Simulation summary

1. epsilon-Ni₃N, -2% [112̄0] uniaxial strain: PBEsol+DMFT Sommerfeld constant 8.076 mJ/(mol K²)
2. CoRh₂Al₃ intermetallic in P4/mmm, #123: r²SCAN energy above the hull (EAH) 3 meV atom⁻¹, cohesive energy per atom 5.35 eV/atom, total density of states (TDOS) at EF 0.21 per eV per atom, bare electronic specific heat coefficient γ 2.94 mJ/(mol K²), ρ_calc 7.58 g cm⁻³
3. Mg₃Ir₃CuGa₂ intermetallic in P6̄2m, #189: r²SCAN cohesive energy per atom 4.39 eV/atom, total density of states (TDOS) at EF 0.26 per eV per atom, bare electronic specific heat coefficient γ 5.49 mJ/(mol K²), ρ_calc 10.87 g cm⁻³, energy of formation including the spin-orbit interaction -0.362 eV/atom
4. hafnium platinum antimonide (Hf₆PtSb₂) in P6̄2m, #189: r²SCAN energy above the hull (EAH) 0.0 meV atom⁻¹, cohesive energy per atom 6.13 eV/atom, total density of states (TDOS) at EF 0.49 per eV per atom, bare electronic specific heat coefficient γ 10.35 mJ/(mol K²), ρ_calc 13.16 g cm⁻³, energy of formation including the spin-orbit interaction -0.694 eV/atom
5. CoPt3 in Pmmm: r²SCAN energy above the hull (EAH) 54 meV atom⁻¹, cohesive energy per atom 5.52 eV/atom, total density of states (TDOS) at EF 0.87 per eV per atom, bare electronic specific heat coefficient γ 8.16 mJ/(mol K²), ρ_calc 18.52 g cm⁻³, energy of formation including the spin-orbit interaction -0.070 eV/atom
6. SrPdTl₂ intermetallic in Cmcm, #63: r²SCAN energy above the hull (EAH) 0.0 meV atom⁻¹, cohesive energy per atom 3.01 eV/atom, total density of states (TDOS) at EF 0.53 per eV per atom, bare electronic specific heat coefficient γ 5.04 mJ/(mol K²), ρ_calc 9.68 g cm⁻³, energy of formation including the spin-orbit interaction -0.522 eV/atom
7. Sc3RuAl3Sn2 in P-62m: r²SCAN energy above the hull (EAH) 33 meV atom⁻¹, cohesive energy per atom 4.64 eV/atom, total density of states (TDOS) at EF 0.28 per eV per atom, bare electronic specific heat coefficient γ 6.03 mJ/(mol K²), ρ_calc 5.22 g cm⁻³, energy of formation including the spin-orbit interaction -0.681 eV/atom
8. molybdenum phosphide (MoP) in P6̄m2, #187: GGA-PBEsol linear CTE α_avg (300 K) 5.172 10⁻⁶/K, α⊥c(300 K) 5.326 10⁻⁶/K, linear thermal expansion coefficient parallel to the c axis at 300 K 4.864 10⁻⁶/K, Grüneisen parameter at 300 K 1.454, heat capacity at 300 K under constant pressure 42.74 J/(mol K), S(298.15 K) 41.00 J/(mol K)
9. Y2MnPt3Al4 in P-4m2: r²SCAN energy above the hull (EAH) 35 meV atom⁻¹, cohesive energy per atom 5.31 eV/atom, total density of states (TDOS) at EF 0.52 per eV per atom, bare electronic specific heat coefficient γ 12.3 mJ/(mol K²), ρ_calc 8.38 g cm⁻³, energy of formation including the spin-orbit interaction -1.021 eV/atom
10. Nb2S in P4/nmm, +1% uniaxial strain along [110]: PBEsol+DMFT Sommerfeld constant 5.955 mJ/(mol K²)
11. Mg2Al in Cmcm: r²SCAN energy above the hull (EAH) 47 meV atom⁻¹, cohesive energy per atom 2.31 eV/atom, total density of states (TDOS) at EF 0.41 per eV per atom, bare electronic specific heat coefficient γ 2.91 mJ/(mol K²), ρ_calc 2.09 g cm⁻³
12. lanthanum aluminum germanide (LaAl₃Ge₃) in R3̄, #148: r²SCAN energy above the hull (EAH) 9 meV atom⁻¹, cohesive energy per atom 4.15 eV/atom, total density of states (TDOS) at EF 0.04 per eV per atom, bare electronic specific heat coefficient γ 0.70 mJ/(mol K²), ρ_calc 4.41 g cm⁻³
13. ordered HgSe₀.₅S₀.₅ in P4̄m2, #115: r2SCAN+rVV10, harmonic upper-to-lower edge frequency ratio of the lowest phonon band gap (r2SCAN, 1 if no gap) 1.34, zero-point energy EZP from r2SCAN phonons 22.8 meV atom⁻¹, lattice vibrational entropy (r2SCAN, T = 298 K) 97.6 J/(mol K)
14. BaSnV2O8 in P-3: r²SCAN vibrational contribution to the entropy at 50 K 32 J/(mol K), vibrational contribution to the entropy at 100 K 86 J/(mol K), vibrational contribution to the entropy at 200 K 188 J/(mol K), vibrational contribution to the entropy at 298 K 269 J/(mol K), vibrational contribution to the entropy at 600 K 444 J/(mol K), vibrational contribution to the entropy at 1000 K 587 J/(mol K)
15. Y₂Ni₃PtIn₂ intermetallic in P3m1, #156: r²SCAN energy above the hull (EAH) 115 meV atom⁻¹, cohesive energy per atom 4.65 eV/atom, total density of states (TDOS) at EF 0.67 per eV per atom, bare electronic specific heat coefficient γ 12.72 mJ/(mol K²), ρ_calc 8.84 g cm⁻³, energy of formation including the spin-orbit interaction -0.564 eV/atom
16. Pr₅Ga₃ intermetallic in P4/ncc, #130: r²SCAN energy above the hull (EAH) 0.0 meV atom⁻¹, total density of states (TDOS) at EF 0.75 per eV per atom, bare electronic specific heat coefficient γ 14.16 mJ/(mol K²), ρ_calc 6.54 g cm⁻³, total magnetic moment without the 4f contribution 0.66 μB per formula unit
17. CaIn₂Bi₃ intermetallic in C2/c, #15: r2SCAN+rVV10 energy above the hull (EAH) 88 meV atom⁻¹, cohesive energy per atom 2.80 eV/atom, total density of states (TDOS) at EF 0.44 per eV per atom, bare electronic specific heat coefficient γ 6.18 mJ/(mol K²), ρ_calc 8.53 g cm⁻³, energy of formation including the spin-orbit interaction -0.276 eV/atom
18. V₄W₅ intermetallic in I4/mmm, #139: PBEsol+DMFT Sommerfeld constant 17.262 mJ/(mol K²)
19. V₅Cr₄ intermetallic in I4/mmm, #139: r²SCAN energy above the hull (EAH) 37 meV atom⁻¹, cohesive energy per atom 4.11 eV/atom, total density of states (TDOS) at EF 0.89 per eV per atom, bare electronic specific heat coefficient γ 18.99 mJ/(mol K²), ρ_calc 6.79 g cm⁻³
20. rubidium copper nickel fluoride (Rb₂CuNi₃F₁₂) in R3̄m, #166: r2SCAN+U energy above the hull (EAH) 1 meV atom⁻¹, total density of states (TDOS) at EF 0.03 per eV per atom, bare electronic specific heat coefficient γ 1.3 mJ/(mol K²), ρ_calc 4.13 g cm⁻³
21. manganese niobium oxide (MnNbO₄) in C2/m, #12: r2SCAN+U heat capacity at constant volume (50 K) 13.2 J/(mol K), heat capacity at constant volume (100 K) 44.4 J/(mol K), heat capacity at constant volume (200 K) 89.4 J/(mol K), heat capacity at constant volume (298 K) 112.2 J/(mol K), heat capacity at constant volume (600 K) 137.4 J/(mol K), heat capacity at constant volume (1000 K) 145.2 J/(mol K)
22. ordered Mg₀.₅Zn₀.₅O in P3m1, #156: first-order quasi-harmonic phonons in HSE06 (with r2SCAN's k-mesh correction) HSE06 bulk modulus (Reuss average) at 300 K 129.9 GPa, HSE06 mean CLTE, 300 K to 1000 K 6.6 10⁻⁶/K, average linear thermal expansion coefficient at 300 K (HSE06) 4.8 10⁻⁶/K, HSE06-calculated mean Grüneisen constant at 300 K 0.71, constant-pressure heat capacity Cp at 300 K (HSE06) 38.4 J/(mol K), rate of pressure rise with temperature at constant volume (HSE06, 300 K) 1.87 MPa/K
23. BaAu₆Bi₂ intermetallic in Immm, #71: r2SCAN+rVV10 energy above the hull (EAH) 121 meV atom⁻¹, cohesive energy per atom 3.55 eV/atom, total density of states (TDOS) at EF 0.37 per eV per atom, bare electronic specific heat coefficient γ 7.92 mJ/(mol K²), ρ_calc 13.05 g cm⁻³, energy of formation including the spin-orbit interaction -0.158 eV/atom
24. K2YbMgBi2 in P-4m2: r2SCAN+rVV10 heat capacity at constant volume (50 K) 84.0 J/(mol K), heat capacity at constant volume (100 K) 124.8 J/(mol K), heat capacity at constant volume (200 K) 142.2 J/(mol K), heat capacity at constant volume (298 K) 146.4 J/(mol K), heat capacity at constant volume (600 K) 148.8 J/(mol K), heat capacity at constant volume (1000 K) 149.4 J/(mol K)
25. ordered Nb₃In₀.₅Ga₀.₅ in Pm3̄, #200: PBEsol+DMFT Sommerfeld constant 19.516 mJ/(mol K²)
26. melt-quenched amorphous B₂₂Ni₅₀Ti₂₈: r²SCAN (remark: a learned potential made the glass) total density of states (TDOS) at EF 0.63 per eV per atom, noninteracting Sommerfeld coefficient 1.8 ×10⁻⁴ k_B/K per atom
27. yttrium rhodium silicide (Y₄Rh₇Si₆) in Im3̄m, #229: r²SCAN energy above the hull (EAH) 68 meV atom⁻¹, cohesive energy per atom 5.95 eV/atom, total density of states (TDOS) at EF 0.51 per eV per atom, bare electronic specific heat coefficient γ 20.4 mJ/(mol K²), ρ_calc 7.33 g cm⁻³
28. Th3AsN3 in R3m: r2SCAN, harmonic, at constant volume lattice specific heat at 298 K in the harmonic approximation (r2SCAN) 151.2 J/(mol K)
29. BaBi2O6 in Fddd: r²SCAN heat capacity at constant volume (50 K) 47.7 J/(mol K), heat capacity at constant volume (100 K) 90.9 J/(mol K), heat capacity at constant volume (200 K) 150.3 J/(mol K), heat capacity at constant volume (298 K) 181.8 J/(mol K), heat capacity at constant volume (600 K) 211.5 J/(mol K), heat capacity at constant volume (1000 K) 219.6 J/(mol K)
30. scandium nickel germanide (Sc₃Ni₁₁Ge₄) in P6₃/mmc, #194: r²SCAN energy above the hull (EAH) 55 meV atom⁻¹, cohesive energy per atom 4.83 eV/atom, total density of states (TDOS) at EF 0.78 per eV per atom, bare electronic specific heat coefficient γ 33.1 mJ/(mol K²), ρ_calc 7.64 g cm⁻³
31. amorphous Zr47Si29Y24 oxide: r2SCAN+rVV10 (remark: a learned potential made the glass) lattice vibrational entropy at 300 K 2.16 k_B per atom, ZPE 77.2 meV atom⁻¹
32. Ba₂NiTe₂F₂ in P4̄m2, #115: r²SCAN energy above the hull (EAH) 65 meV atom⁻¹, cohesive energy per atom 4.54 eV/atom, total density of states (TDOS) at EF 0.42 per eV per atom, bare electronic specific heat coefficient γ 7.00 mJ/(mol K²), ρ_calc 5.95 g cm⁻³, energy of formation including the spin-orbit interaction -2.392 eV/atom